Compound, Space group, Functional, Result
Mn2ScSn2, "I4/mmm, no. 139", r²SCAN + spin-orbit coupling, Sc orbital moment for magnetization along the c axis 0.004 μ_B
Co5Ga6Ir, "Cmmm, no. 65", r²SCAN + spin-orbit coupling, Ir orbital magnetic moment (spin quantization axis along b) 0.005 μ_B; mL(Ir) with spins along the a direction 0.002 μ_B
Co2GaIr, "F-43m, no. 216", r²SCAN + spin-orbit coupling, mL(Ir) with spins along the a direction 0.023 μ_B; mL(Ga) with spins along the a direction 0.003 μ_B
Co2GaNiSc4, "R-3m, no. 166", r²SCAN + spin-orbit coupling, Co orbital moment for magnetization along the c axis 0.050 μ_B; Ni orbital moment for magnetization along the c axis 0.033 μ_B; mL(Co) with spins along the a direction 0.050 μ_B; mL(Ni) with spins along the a direction 0.034 μ_B
CdCl6Tc, "P-31m, no. 162", r²SCAN + spin-orbit coupling, Cl orbital moment for magnetization along [0 0.01 1] 0.003 μ_B; Cl orbital moment for magnetization along [0 1 −0.01] 0.002 μ_B
CoNaSe3V, "P21/m, no. 11", r²SCAN + spin-orbit coupling, Co orbital magnetic moment (spin quantization axis along b) 0.081 μ_B; V orbital magnetic moment (spin quantization axis along b) -0.022 μ_B
FeGeNb4, "P4/mcc, no. 124", r²SCAN + spin-orbit coupling, Nb orbital moment for magnetization along the c axis -0.004 μ_B; Fe orbital moment for magnetization along the c axis 0.061 μ_B; Nb orbital magnetic moment (spin quantization axis along b) 0.000 μ_B; Fe orbital magnetic moment (spin quantization axis along b) 0.043 μ_B
Co2Fe8Ga, "C2/m, no. 12", r²SCAN + spin-orbit coupling, Co orbital magnetic moment (spin quantization axis along b) 0.069 μ_B
CrFe2Ni, I-4m2, r²SCAN + spin-orbit coupling, Ni orbital moment for magnetization along the c axis 0.032 μ_B; mL(Ni) with spins along the a direction 0.028 μ_B
CuRh, "R-3m, no. 166", r²SCAN + spin-orbit coupling, Cu orbital moment for magnetization along the c axis 0.003 μ_B; mL(Cu) with spins along the a direction 0.001 μ_B
Cr4MnNb5, "P4/mmm, no. 123", r²SCAN + spin-orbit coupling, Mn orbital moment for magnetization along the c axis 0.007 μ_B
Ta2MoCo, P4/mmm, r²SCAN + spin-orbit coupling, Mo orbital moment for magnetization along the c axis 0.003 μ_B; Co orbital moment for magnetization along the c axis 0.089 μ_B; mL(Co) with spins along the a direction 0.092 μ_B
CoMn3Pd12, "P4/mmm, no. 123", r²SCAN + spin-orbit coupling, Co orbital moment for magnetization along the c axis 0.097 μ_B
CoPdTiZr, "P4mm, no. 99", r²SCAN + spin-orbit coupling, Zr orbital moment for magnetization along the c axis -0.003 μ_B; Ti orbital moment for magnetization along the c axis -0.006 μ_B; Co orbital moment for magnetization along the c axis 0.044 μ_B; Pd orbital moment for magnetization along the c axis 0.001 μ_B; mL(Zr) with spins along the a direction 0.002 μ_B; mL(Ti) with spins along the a direction -0.004 μ_B
CuFeNi2, "I4/mmm, no. 139", r²SCAN + spin-orbit coupling, Ni orbital moment for magnetization along the c axis 0.036 μ_B; Cu orbital moment for magnetization along the c axis 0.003 μ_B; mL(Ni) with spins along the a direction 0.034 μ_B; mL(Cu) with spins along the a direction 0.004 μ_B
TiFeIr6, P4/mmm, r²SCAN + spin-orbit coupling, Fe orbital moment for magnetization along the c axis 0.086 μ_B